DFT-r2SCAN predicts that IrPtCaO₆ (space group P3̄1c) (at a temperature of 300 K) has an ω at 50% κ_ph accumulation of 88 cm⁻¹ and an ω at 90% κ_ph accumulation of 150 cm⁻¹.
DFT-HSE06 gives Nb₃CuO₈ (space group P2₁/c) an E_form of -2.43 eV atom⁻¹.
DFT-r2SCAN gives ZnSrB₂O₅ (space group C2) (remark: signs depend on the cell's orientation) a Pockels tensor component r41 of 1.29 pm/V, a Pockels tensor component r52 of 1.22 pm/V, a Pockels tensor component r12 of -1.12 pm/V, a Pockels tensor component r32 of -0.92 pm/V, a Pockels tensor component r63 of 0.84 pm/V and a Pockels tensor component r61 of -0.80 pm/V.
r2SCAN+rVV10 with HSE06 band edges gives SnO₂(100) with a Pd(001) overlayer an electron barrier height of 0.09 eV.
DFT-HSE06 gives rutile palladium dioxide a calculated energy band gap of 0.49 eV.
r2SCAN+rVV10 gives hexagonal MoP(0001) on top of PbFCl-type NdSF(001) a minimum distance across the interface d_min of 2.39 Å and an interface dipole potential step ΔV of -0.49 eV.
r2SCAN+U predicts that TiFeLaCaO₆ (space group Pc) has a modulus of elasticity in shear of 93.4 GPa, a modulus of elasticity in tension of 239 GPa, a Poisson's ratio of 0.28, a mass density of 5.35 g cm⁻³, a K of 183 GPa and a universal elastic anisotropy index of 0.05.
r2SCAN+rVV10 gives Ba2ZnHfS5 (space group Cmc21) an effective mass of electrons of 0.53 m₀.
DFT-r2SCAN gives TaZr₂ScO (space group P4/mmm) an EFG tensor eigenvalue V_zz for O of -2.06 ×10²¹ V/m², an electric field gradient asymmetry η at the oxygen nucleus of 0.00, an O quadrupolar coupling constant C_Q (absolute value) of 1.28 MHz and a highest NQR transition frequency for O of 0.383 MHz.
DFT-r2SCAN predicts that IrRuTiSc (space group F4̄3m) has an absorption cross section per particle volume (C_abs/V) for a small sphere immersed in water, 400 to 700 nm of 11 μm²/μm³ and an absorption cross section per particle volume (C_abs/V) for a small sphere immersed in water, 700 to 1350 nm of 3.4 μm²/μm³.
DFT-r2SCAN gives TaTiLaO₆ (space group P312) an E_form of -3.46 eV atom⁻¹.
DFT-r2SCAN gives LaMoB3 (space group P21/m) a bare Drude plasma energy of 3.28 eV, a minimum unscreened plasma energy over polarizations of 2.57 eV, a lowest-energy plasmon of 16.49 eV, a plasmonic FOM (−Re ε/Im ε) at 633 nm of 0.00, a total solar absorptance of an opaque surface of 42 % and a T_vis of a 10 nm film of 24 %.